First-principles data

DFT-r2SCAN run on AgCa2Pt3Si4 (P-4m2) finished: ε2^inter(0.5 eV) = 73, ε2^inter(0.75 eV) = 56, ε2^inter(1 eV) = 41, ε2^inter(1.25 eV) = 24, ε2^inter(1.5 eV) = 21, ε2^inter(2 eV) = 11
DFT-r2SCAN run on YMg8Ag4 (I4/mmm) finished: ε2^inter(3 eV) = 9.6, ε2^inter(5 eV) = 2.8
DFT-r2SCAN run on V4AlC2As (P-6m2) finished: ε2^inter(0.5 eV) = 49, ε2^inter(0.75 eV) = 37, ε2^inter(1 eV) = 30, ε2^inter(1.25 eV) = 33, ε2^inter(1.5 eV) = 35, ε2^inter(2 eV) = 20
r²SCAN+rVV10 run on Bi5MnNd3 (P6_3/mcm) finished: ε2^inter(3 eV) = 16, ε2^inter(5 eV) = 7.9
DFT-r2SCAN run on LaAgAl (P-62m) finished: ε2^inter(0.5 eV) = 57, ε2^inter(0.75 eV) = 43, ε2^inter(1 eV) = 43, ε2^inter(1.25 eV) = 33, ε2^inter(1.5 eV) = 28, ε2^inter(2 eV) = 22
DFT-r2SCAN run on BaIn2Sn2 (I4/mmm) finished: ε2^inter(0.5 eV) = 33, ε2^inter(0.75 eV) = 28, ε2^inter(1 eV) = 29, ε2^inter(1.25 eV) = 26, ε2^inter(1.5 eV) = 25, ε2^inter(2 eV) = 29
DFT-r2SCAN run on Au2Pt3 (R-3m) finished: ε2^inter(0.5 eV) = 88, ε2^inter(0.75 eV) = 54, ε2^inter(1 eV) = 39, ε2^inter(1.25 eV) = 31, ε2^inter(1.5 eV) = 26, ε2^inter(2 eV) = 18
DFT-r2SCAN run on Ge3Ni7 (C2/m) finished: ε2^inter(3 eV) = 9.3, ε2^inter(5 eV) = 10
DFT-r2SCAN run on Al3Fe (Cmcm) finished: ε2^inter(3 eV) = 18, ε2^inter(5 eV) = 19
DFT-r2SCAN run on InLaMg (P-62m) finished: ε2^inter(0.5 eV) = 25, ε2^inter(0.75 eV) = 41, ε2^inter(1 eV) = 36, ε2^inter(1.25 eV) = 37, ε2^inter(1.5 eV) = 36, ε2^inter(2 eV) = 27
DFT-r2SCAN run on Hf3Ni (Pm-3n) finished: ε2^inter(3 eV) = 12, ε2^inter(5 eV) = 5.5
DFT-r2SCAN run on As3BaPd5 (Cmcm) finished: ε2^inter(0.5 eV) = 62, ε2^inter(0.75 eV) = 44, ε2^inter(1 eV) = 34, ε2^inter(1.25 eV) = 29, ε2^inter(1.5 eV) = 21, ε2^inter(2 eV) = 18